DFT results

| Compound | Space group | System | Method | Lowest zone-center optical phonon frequency (negative if imaginary) [cm^-1] |
|---|---|---|---|---|
| PtSeSO8 | Cm, #8 | +1.6% biaxial strain in the (010) plane | rVV10 | 81.15 |